DFT results

At the r²SCAN+rVV10 with HSE06 band edges level, Pm-3n Nb3Pt(110) on P3121 GeO2(10-11) (remark: this method failed a lab check: a barrier's change between two metals on one substrate) shows an n-type SBH of 0.27 eV and a p-type SBH of 5.16 eV.

At the r²SCAN+rVV10 level, AgCuZnSiTe4 (No. 82) (T/K = 300) shows a cubic force at classical thermal amplitudes (% of harmonic) of 22, a 4ph percentage of the scattering rate of heat-carrying modes of 17 and a percentage contribution of tunneling to thermal conductivity of 3.

At the r²SCAN+U level, MnTi3(PO4)6 (No. 146) shows a bulk/shear modulus ratio of 1.21, a longitudinal sound velocity of 6.07 km s⁻¹, a transverse sound velocity of 3.81 km s⁻¹, a Debye sound velocity v_D of 4.19 km s⁻¹, a Debye temperature of 530 K and a minimum lattice contribution to the thermal conductivity of 1.4 W m⁻¹ K⁻¹.

At the WC level, KScC2O6 (R-3) (on the lattice of KTlC2O6) (remark: doubtful) shows a hole effective mass m_h* harmonically averaged over directions of 3.210 m₀.

According to PET-MAD-S 1.6 (machine-learned potential), ordered Mo0.75W0.25Se3 (No. 2) has a minimum optical phonon frequency ω_min at the Γ point (imaginary modes negative) of 26.69 cm⁻¹.

According to r²SCAN+rVV10 with HSE06 band edges, Ag2BaGeS4 (110) (I-42m) with an Ag (110) (Fm-3m) overlayer, coincidence cell 2 (remark: this method failed a lab check: a barrier's change between two metals on one substrate) has an n-type SBH of 1.11 eV and a p-type SBH of 0.518 eV.

According to r²SCAN, Pb2MnNpS5 (No. 36) has a NN Mn–S separation of 2.35 Å, a NN Np–S separation of 2.68 Å and a NN Pb–S separation of 2.84 Å.

According to r²SCAN, the V 2p core level of Ba2VO(PO4)2 (No. 15) (reference: vanadium, in space group 229) has an initial-state core-level shift of 1.21 eV.

According to r²SCAN+rVV10, La6RhSe3S2 (No. 12) has an elastic stiffness C11 of 123 GPa, an elastic stiffness C12 of 42.7 GPa, an elastic stiffness C13 of 49.6 GPa, an elastic stiffness C22 of 124 GPa, an elastic stiffness C23 of 69.1 GPa and an elastic stiffness C33 of 113 GPa.

According to r²SCAN, EuPt4Ag (No. 216) has a Re(ε) at 633 nm of -9.3 and an imaginary part of the dielectric function at 633 nm of 17.

According to r²SCAN, MgTaIr2 (No. 47) has an unscreened Drude plasma energy of 5.62 eV, a minimum Drude plasma frequency over polarization directions of 2.51 eV, a ħω of the lowest plasmon of 21.66 eV, a solar-weighted absorptance of an optically thick sample of 43 %, a fraction of daylight transmitted by a 10-nm-thick film of 22 % and a width of the hyperbolic frequency range of 0.55 eV.

According to r²SCAN, Rb2KMg2F7 (No. 139) has a formation energy from the elements of -3.46 eV atom⁻¹.

At the r²SCAN + SOC level, Ca10(AsO4)6(CO3) (No. 1) shows a valence-band spin splitting of 0.00 meV and a conduction-band spin splitting of 0.00 meV.

At the r²SCAN level, La2CoNiSi4 (No. 38) shows a compression modulus of 111 GPa.

According to r²SCAN, La2Pd3PtSn2 (No. 156) has a Drude plasma energy ħΩ_p of 4.77 eV, a root mean square (RMS) electron velocity on the Fermi surface of 5.77 ×10⁵ m/s, a product of resistivity and mean free path of 13.5 ×10⁻¹⁶ Ω m², a min. plasma freq. of 3.66 eV, a largest intraband plasma frequency of 5.24 eV and an electrical resistivity times electron mean free path (ρ·λ) for transport along the best axis of 11.5 ×10⁻¹⁶ Ω m².

According to r²SCAN+rVV10, ScAl3N4 (010) (Cm) [wurtzite (11-20)] grown on MoSe2 (0001) (P63/mmc) has a work of separation W_sep of 0.431 J m-2, a shortest interatomic distance across the interface of 3.02 Å and an interfacial dipole shift of -0.181 eV.